Simulation summary

According to r²SCAN+U, Cs2 F12 K1 Mn3 (C2/c, #15) has a valence band edge splitting ΔEv between spin channels of 2.37 eV and an energy separation between the spin-up and spin-down conduction band minima of 1.84 eV.

According to r²SCAN+U, C-type VP3O9 has a valence band edge splitting ΔEv between spin channels of 1.97 eV and an energy separation between the spin-up and spin-down conduction band minima of 1.24 eV.

At the r²SCAN+rVV10 level, Tl3PuS3 (P21/m) shows a valence band edge splitting ΔEv between spin channels of 1.23 eV and an energy separation between the spin-up and spin-down conduction band minima of 0.05 eV.

According to r²SCAN+U, La5 O12 V2 (C2, #5) has a valence band edge splitting ΔEv between spin channels of 1.26 eV and an energy separation between the spin-up and spin-down conduction band minima of 0.07 eV.

At the r²SCAN+U level, Cs3 La3 O8 Pu1 (R-3m, #166) shows a valence band edge splitting ΔEv between spin channels of 1.14 eV and an energy separation between the spin-up and spin-down conduction band minima of 0.45 eV.

According to r²SCAN, Au1 F6 O3 Ru2 (Cm, #8) has a valence band edge splitting ΔEv between spin channels of 0.11 eV and an energy separation between the spin-up and spin-down conduction band minima of 0.45 eV.

According to r²SCAN+rVV10, C20H20MnN6O10 (P-1, #2) has a valence band edge splitting ΔEv between spin channels of 1.40 eV and an energy separation between the spin-up and spin-down conduction band minima of 0.00 eV.

According to r²SCAN+U+rVV10, C10H20MnO12 (P-1, #2) has a valence band edge splitting ΔEv between spin channels of 0.02 eV and an energy separation between the spin-up and spin-down conduction band minima of 0.00 eV.